{"compound": "trigonal Bi₅SbS₄Te₅", "space_group": "P3m1", "method": "HSE06+D3", "calculated band gap Eg [eV]": 0.55}
{"compound": "Ge3O4", "space_group": "P42/mbc", "system": "at 600 K", "method": "r2SCAN", "median mean free path of heat-carrying phonons [nm]": 33, "median group velocity of heat-carrying phonons [km/s]": 2.9, "median relaxation time of heat-carrying phonons [ps]": 12}